Simulation summary

Fe<sub>i</sub> migration in orthorhombic Si<sub>2</sub>N<sub>2</sub>O (Cmc2<sub>1</sub>, orthorhombic) (charge state +2, unpaired electrons: 4) was studied in DFT (r2SCAN), where its migration barrier along [0 0 1] equals 0.64 eV.

Within DFT (LDA), the Zn<sub>Al</sub> defect (12-fold site) in Pd-Al compound Pd<sub>5</sub>Al<sub>6</sub> (C2/m, monoclinic) (substituted fraction x = 1/30) is found to have a density of states within about 0.4 eV of the Fermi energy of 0.325 states/eV per atom.

Sr2CoPtO6 (P21/c) was studied in r2SCAN+U, where its PDOS(E<sub>F</sub>) of strontium 4d orbitals per eV per atom of Sr equals 0.055, its PDOS(E<sub>F</sub>) of cobalt 3d orbitals per eV per atom of Co equals 0.14, its PDOS(E<sub>F</sub>) of platinum 5d orbitals per eV per atom of Pt equals 1.24 and its PDOS(E<sub>F</sub>) of oxygen 2p orbitals per eV per atom of O equals 0.37.

Within DFT (r2SCAN), Y<sub>6</sub>As<sub>2</sub>PSe<sub>3</sub> (C2/m, monoclinic) is found to have an EFG tensor eigenvalue V<sub>zz</sub> for As of 1.08 ×10²¹ V/m², an electric field gradient asymmetry η at the arsenic nucleus of 0.35, a magnitude of e²qQ/h at the As site of 8.12 MHz, a frequency of the uppermost As NQR line of 4.14 MHz, an EFG tensor eigenvalue V<sub>zz</sub> for P of 0.46 ×10²¹ V/m² and an electric field gradient asymmetry η at the phosphorus nucleus of 0.69.

Bi<sub>2</sub>NiF<sub>8</sub> (bismuth nickel fluoride) (C2/m, monoclinic) was studied in r2SCAN+U+rVV10, where its bulk-to-shear modulus ratio equals 2.62, its speed of sound (longitudinal) equals 3.53 km s⁻¹, its shear sound velocity equals 1.77 km s⁻¹, its mean sound speed equals 1.99 km s⁻¹, its Debye temp. equals 255 K and its glass limit of κ<sub>lat</sub> equals 0.73 W/(m·K).

KIrAs (P4/nmm) was studied in DFT (r2SCAN), where its G-modulus equals 15 GPa and its Young's modulus E equals 38 GPa.

Within r2SCAN with HSE06 band edges, the O_{i} defect in TbTaO4 (C2/c) (remark: 4f levels left out) is found to have a transition level ε(2+/+) measured from the VBM of 0.68 eV, a transition level ε(2+/+) measured down from the CBM of 5.02 eV, a transition level ε(+/0) measured from the VBM of 0.87 eV, a transition level ε(+/0) measured down from the CBM of 4.83 eV, a transition level ε(0/2-) measured from the VBM of 2.74 eV and a transition level ε(0/2-) measured down from the CBM of 2.97 eV.

Within PBEsol+D3, a nanosheet of SnHgSe<sub>2</sub> (tin mercury selenide) (parallel bilayer, Se-on-Se stacking) (remark: doubtful) is found to have a CBM depth below vacuum of 4.32 eV.

Within DFT (r2SCAN), ZrRhAs (zirconium rhodium arsenide) (Pnma, orthorhombic) is found to have a PDOS(E<sub>F</sub>) of zirconium 4d orbitals per eV per atom of Zr of 0.091, a PDOS(E<sub>F</sub>) of rhodium 4d orbitals per eV per atom of Rh of 0.096, a PDOS(E<sub>F</sub>) of arsenic 4s orbitals per eV per atom of As of 0.001 and a PDOS(E<sub>F</sub>) of arsenic 4p orbitals per eV per atom of As of 0.024.

Within DFT-PBEsol, the Ba-Ir-In compound BaIr<sub>2</sub>In<sub>5</sub> (Immm, orthorhombic) is found to have a Debye temperature (elastic) of 199.0 K.

Within DFT-PBEsol, B<sub>5</sub>P<sub>3</sub>AsSb (R3m, rhombohedral) is found to have a bulk modulus K of 144 GPa.

Within DFT (r2SCAN), Sr<sub>4</sub>Au<sub>5</sub>Ge<sub>2</sub> (strontium gold germanide) (P2/m, monoclinic) is found to have a color coordinate L* of 76, an a* (CIELAB colour) of 1, a CIELAB yellow-blue coordinate b* of 5 and a C* (CIELAB color) of 5.

Within DFT (r2SCAN), the Sc-Pt-Al compound Sc<sub>2</sub>Pt<sub>4</sub>Al<sub>3</sub> (Cmce, orthorhombic) is found to have a calculated E<sub>g</sub>^SOC of 0.00 eV.

YGeBi (Cmcm, orthorhombic) was studied in DFT-PBEsol (remark: without LO-TO splitting), where its maximum zone-center phonon frequency (no LO-TO splitting) equals 180 cm⁻¹.

SrCdInBr5 (C2/c) was studied in r2SCAN+rVV10, where its band center ε_4p − E<sub>VBM</sub> of occupied Br states equals -1.91 eV.

Ba<sub>3</sub>PS (P3m1, trigonal) was studied in hybrid DFT (HSE06), where its calculated E<sub>g</sub> equals 0.00 eV.

BaCo<sub>2</sub>P<sub>2</sub> (barium cobalt phosphide) (I4/mmm, tetragonal) was studied in DFT (r2SCAN), where its magnitude of e²qQ/h at the Co site equals 18.3 MHz, its frequency of the uppermost Co NQR line equals 3.92 MHz, its EFG tensor eigenvalue V<sub>zz</sub> for P equals 0.11 ×10²¹ V/m² and its electric field gradient asymmetry η at the phosphorus nucleus equals 0.00.

Within DFT (r2SCAN), CoNi<sub>6</sub>Sb (cobalt nickel antimonide) (P4/mmm, tetragonal) ((110) plane strained biaxially by +0.5%) is found to have a V/N of 11.7 Å³ per atom.

ordered MgGe<sub>0.5</sub>Si<sub>0.5</sub>N<sub>2</sub> (Pmn2<sub>1</sub>, orthorhombic) was studied in DFT (r2SCAN), where its heat capacity per unit mass at constant volume and 298 K equals 0.622 kJ/(kg K).

the Zn-Ga-Al compound Zn<sub>2</sub>Ga<sub>7</sub>Al<sub>2</sub> (C2/m, monoclinic) was studied in DFT (r2SCAN), where its plasma frequency equals 7.30 eV, its r.m.s. Fermi speed equals 10.6 ×10⁵ m/s, its resistivity–mean free path product (ρλ) equals 10.4 ×10⁻¹⁶ Ω m², its smallest principal plasma frequency equals 6.31 eV, its maximum plasma frequency equals 8.50 eV and its ρλ product along the best axis equals 7.99 ×10⁻¹⁶ Ω m².

Within r2SCAN shifted to the HSE06 gap, Ba<sub>2</sub>PdH<sub>6</sub> (barium palladium hydride) (Cmce, orthorhombic) is found to have a n<sub>∞</sub> of 2.33, an electronic part of the relative permittivity (ε<sub>el</sub>) of 5.43, an index of refraction at 589 nm of 2.69, a birefringence Δn at long wavelengths of 0.276, a 589 nm birefringence of 0.628 and a direct-transition absorption onset at α = 1 × 10⁴ cm⁻¹ of 2.56 eV.

Within DFT (r2SCAN), RbSr2F6 (Fmmm) is found to have an average Bader charge of Rb of 0.91 e, an average Bader charge of Sr of 1.72 e and an average Bader charge of F of -0.73 e.

Sr<sub>2</sub>MgPt<sub>4</sub>Si<sub>3</sub> (strontium magnesium platinum silicide) (P-4m2, tetragonal) was studied in DFT (r2SCAN), where its plasma frequency equals 4.27 eV, its r.m.s. Fermi speed equals 4.88 ×10⁵ m/s, its resistivity–mean free path product (ρλ) equals 14.4 ×10⁻¹⁶ Ω m², its smallest principal plasma frequency equals 3.37 eV, its maximum plasma frequency equals 4.66 eV and its ρλ product along the best axis equals 12.3 ×10⁻¹⁶ Ω m².

Within DFT (r2SCAN), the Co-Ni-Zn compound Co<sub>4</sub>Ni<sub>7</sub>Zn (P4/mmm, tetragonal) is found to have a net spin moment of 0.99 μB/atom.